{"formula": "murashkoite (iron(III) phosphide)", "xc": "r²SCAN", "total magnetic moment per formula unit [μB]": 0.00}
{"formula": "La4NiSi5O18", "sg": "Pm", "xc": "r²SCAN", "magnetic moment [μB per formula unit]": 2.00}
{"formula": "BaEuAg2Cu2Ge4", "sg": "C222", "xc": "HSE", "remark": "another spin order may be lower", "magnetic moment [μB per formula unit]": 6.95}
{"formula": "AlMoO4F", "sg": "C2/c", "xc": "HSE", "magnetic moment [μB per formula unit]": 0.00}
{"formula": "Ba2HoNbO6", "sg": "Fm-3m", "xc": "GGA-PBEsol", "remark": "other calculations of this phase find no net moment", "total spin moment [μB per formula unit]": 4.0}
{"formula": "PaRu2OsB", "sg": "P4/mmm", "xc": "r²SCAN", "magnetic moment per formula unit [μB]": 0.00}
{"formula": "Hf2FeIr3", "sg": "Cmmm", "xc": "PBEsol+SOC", "remark": "another spin order may be lower", "net moment [μB/formula unit]": 2.58}
{"formula": "ZnAl2SiN4", "sg": "P-42m", "xc": "r²SCAN", "total spin moment [μB per formula unit]": 0.00}
{"formula": "CoIr5", "sg": "Cmmm", "xc": "r²SCAN", "magnetic moment [μB/formula unit]": 0.00}
{"formula": "MnCo3", "sg": "P4/mmm", "xc": "GGA-PBEsol", "net moment per formula unit [μB]": 8.12}
{"formula": "L12 CoNi3", "xc": "MN15-L", "remark": "doubtful", "total magnetic moment [μB/formula unit]": 4.28}
{"formula": "Co2Cu2Al", "sg": "I4/mmm", "xc": "r²SCAN", "remark": "doubtful: it relaxed to a cell whose proportions differ from the given one's by over 8%; another spin order may be lower", "net magnetic moment [μB/formula unit]": 3.06}
{"formula": "Sc2SnTe", "sg": "R-3m", "xc": "r²SCAN+rVV10", "net magnetic moment [μB/formula unit]": 0.00}
{"formula": "NdY2O4Cl", "sg": "P4/mmm", "xc": "BEEF-vdW", "remark": "another spin order may be lower", "net magnetic moment [μB per formula unit]": 3.00}
{"formula": "NaCu5V2O12", "sg": "Pn-3", "xc": "r²SCAN", "remark": "the magnetic order is undecided", "net moment per formula unit [μB]": 2.0}
{"formula": "V2ZrS4Te2", "sg": "P-3m1", "xc": "rev-vdW-DF2", "remark": "another spin order may be lower", "net moment [μB per formula unit]": 2.04}